Simulation summary

Task: estimate the rVV10 result for MAX-phase InZr2N.
Answer: unit-cell volume (8 atoms) 143.0 Å³

Task: estimate the r²SCAN+rVV10 result for ytterbium oxybromide (P4/nmm).
Answer: unit-cell volume (Z = 2) 116.8 Å³

Task: estimate the r2SCAN result for Sn3TiS8 (R-3m).
Answer: unit-cell volume (hexagonal axes, Z = 3) 822.4 Å³

Task: estimate the PET-OMAD-S (machine-learned potential) result for Zn3Hg2S3Te2 (R3m).
Answer: unit-cell volume (hexagonal axes, 30 atoms) 746.0 Å³ and volume per atom 24.87 Å³

Task: estimate the PBEsol result for Cs2ClI (P4/mmm).
Answer: unit-cell volume 197.8 Å³, number of formula units Z 1 and volume per atom 49.46 Å³

Q: What does r2SCAN give for quaternary Heusler GaCoFeCr (remark: doubtful: the cells may be in different spin or electronic states, so their differences needn't come from the stated change)?
A: The unit-cell volume (Z = 4) is 187.5 Å³.

Q: What does PBEsol give for AgMg5Ba6 (Cmmm)?
A: The unit-cell volume is 908.5 Å³ and the number of formula units Z is 2.

Q: What does r2SCAN give for AlAgSiTe4 (I-4)?
A: The unit-cell volume (Z = 2) is 436.1 Å³.

Q: What does r²SCAN+rVV10 give for CuBa2H5 (Ama2)?
A: The unit-cell volume is 515.2 Å³ and the number of atoms in the cell is 32.

Q: What does r2SCAN give for VTaSi4 (P6_222)?
A: The unit-cell volume is 244.0 Å³ and the number of atoms in the cell is 18.

Q: What does r²SCAN+rVV10 give for Ru4LaSb12 (Im-3)?
A: The unit-cell volume (Z = 2) is 804.8 Å³.

Q: What does r2SCAN give for RuFe3Ba2Ge4 (C2)?
A: The unit-cell volume is 430.2 Å³ and the number of formula units Z is 2.